bismite (Bi2O3)
functional: PET-MAD (a learned potential that was trained on r²SCAN), at its own relaxed structure and not DFT's
conventional cell volume: 333.4 Å³
number of formula units Z: 4
volume per atom: 16.67 Å³

Si5C (space group P3m1)
functional: SCAN
volume of the unit cell (6 atoms): 100.0 Å³

Fe2PtNi (space group P4/mmm)
functional: EAM (force field)
conventional cell volume (4 atoms): 46.99 Å³
volume per atom: 11.75 Å³

Cu2CdPbS2Se2 (space group C2)
functional: HSE
volume of the unit cell (16 atoms): 380.6 Å³
volume per atom: 23.79 Å³

In3B2As5 (space group R3m)
functional: optB86b-vdW
volume of the conventional unit cell (hexagonal axes): 679.4 Å³
number of atoms in the cell: 30
volume per atom: 22.65 Å³

VRhZn (space group P4/nmm)
functional: r²SCAN
unit-cell volume (Z = 2): 80.32 Å³

Na2O2 (space group P-62m)
functional: r²SCAN
cell volume (Z = 3): 145.6 Å³
volume per atom: 12.13 Å³

Ag3PSe4 (space group Pmn2_1)
functional: HSE
unit cell volume (Z = 2): 404.8 Å³

CaCu9Sn2 (space group P4/mbm)
functional: r²SCAN
unit cell volume: 350.4 Å³
number of atoms in the cell: 24

CsNaTa2O6 (space group Fm-3m)
functional: r²SCAN
volume of the conventional unit cell: 525.2 Å³
number of atoms in the cell: 40

CaPd2As4 (space group I4/mmm)
functional: r²SCAN
volume of the conventional unit cell: 317.2 Å³
number of atoms in the cell: 14
volume per atom: 22.66 Å³

LaNb3O9 (space group C2/m)
functional: r²SCAN
conventional cell volume: 735.3 Å³
number of atoms in the cell: 52

InAlN2 (space group P3m1)
functional: GGA-PBEsol
conventional cell volume: 51.35 Å³
number of atoms in the cell: 4

Mg2Cu4SiGeS6Se2 (space group Cm)
functional: GGA-PBEsol
unit cell volume (32 atoms): 619.9 Å³

Ti2RuNiP2 (space group I-42d)
functional: MACE-MPA-0 (machine-learned potential)
conventional cell volume (Z = 4): 357.3 Å³

Ac3VN5 (space group I4/mcm)
functional: r²SCAN
unit-cell volume: 593.3 Å³
number of formula units Z: 4

CsSrCl3 (space group P4/mbm)
functional: PET-OMAD-S (machine-learned potential)
cell volume V (Z = 2): 342.2 Å³

Lu3Mn2Si3 (space group Cmcm)
functional: r²SCAN
unit-cell volume (32 atoms): 586.9 Å³
volume per atom: 18.34 Å³

Ca4Pd2Ag (space group Cm)
functional: r²SCAN
cell volume: 768.0 Å³
number of formula units Z: 4
volume per atom: 27.43 Å³

EuPS3 (space group P2_1/c)
functional: r²SCAN
volume of the conventional unit cell (20 atoms): 467.6 Å³
volume per atom: 23.38 Å³

CaMgHgF6 (space group Imm2)
functional: TM
cell volume V (Z = 2): 226.4 Å³

PbHg2Te3 (space group P-3m1)
functional: HSE
unit cell volume (Z = 1): 179.6 Å³
volume per atom: 29.94 Å³

HfTi2Al2N5 (space group R-3m)
functional: GGA-PBEsol
unit cell volume (hexagonal axes): 281.7 Å³
number of formula units Z: 3

Rb3Ta2AsS11 (space group Cc)
functional: vdW-DF-cx
conventional cell volume: 1735 Å³
number of atoms in the cell: 68